First-principles data

formula	symmetry	case	method	lowest zone-centre optic mode frequency (negative when imaginary) [cm^-1]
MgNb$_2$Ni$_3$	P4/mmm	+1.6% (001) biaxial strain, out-of-plane dimension fixed	r²SCAN	92.24